formula	symmetry	method	result
Hf3ZrCN3	Pm-3m	r2SCAN	distance to the convex hull 25 meV/atom; cohesive energy (E_coh) 7.59 eV atom⁻¹; D(EF) 0.27 per eV per atom; bare Sommerfeld coefficient 5.04 mJ/(mol K²); ρ 11.85 g cm⁻³; spin-orbit-corrected formation energy per atom -1.741 eV atom⁻¹
Sr3Cu2IrO9	P-3m1	r2SCAN	distance to the convex hull 52 meV/atom; cohesive energy (E_coh) 4.79 eV atom⁻¹; D(EF) 0.17 per eV per atom; bare Sommerfeld coefficient 6.1 mJ/(mol K²); ρ 6.81 g cm⁻³; spin-orbit-corrected formation energy per atom -1.741 eV atom⁻¹
FeCo3P4	Pm	r2SCAN	distance to the convex hull 0.0 meV/atom; cohesive energy (E_coh) 4.54 eV atom⁻¹; D(EF) 0.34 per eV per atom; bare Sommerfeld coefficient 6.40 mJ/(mol K²); ρ 6.61 g cm⁻³
HfWZn4	F-43m	r2SCAN	distance to the convex hull 60 meV/atom; cohesive energy (E_coh) 3.49 eV atom⁻¹; D(EF) 0.43 per eV per atom; bare Sommerfeld coefficient 6.00 mJ/(mol K²); ρ 11.77 g cm⁻³; spin-orbit-corrected formation energy per atom -0.116 eV atom⁻¹
Rb4RhSbBr12	P4/mmm	r2SCAN+rVV10	distance to the convex hull 0.0 meV/atom; cohesive energy (E_coh) 2.88 eV atom⁻¹; D(EF) 0.20 per eV per atom; bare Sommerfeld coefficient 8.5 mJ/(mol K²); ρ 4.46 g cm⁻³; spin-orbit-corrected formation energy per atom -1.225 eV atom⁻¹
Sc2HfAs3	I4/mmm	r2SCAN	distance to the convex hull 9 meV/atom; cohesive energy (E_coh) 5.29 eV atom⁻¹; D(EF) 0.25 per eV per atom; bare Sommerfeld coefficient 3.60 mJ/(mol K²); ρ 6.78 g cm⁻³; spin-orbit-corrected formation energy per atom -1.453 eV atom⁻¹
NiPd3Te2	Ibam	r2SCAN	distance to the convex hull 115 meV/atom; cohesive energy (E_coh) 3.80 eV atom⁻¹; D(EF) 0.67 per eV per atom; bare Sommerfeld coefficient 9.42 mJ/(mol K²); ρ 9.71 g cm⁻³; spin-orbit-corrected formation energy per atom -0.204 eV atom⁻¹
Hf4SbAs2P	P-6m2	r2SCAN	distance to the convex hull 74 meV/atom; cohesive energy (E_coh) 5.70 eV atom⁻¹; D(EF) 0.24 per eV per atom; bare Sommerfeld coefficient 4.48 mJ/(mol K²); ρ 10.41 g cm⁻³; spin-orbit-corrected formation energy per atom -1.063 eV atom⁻¹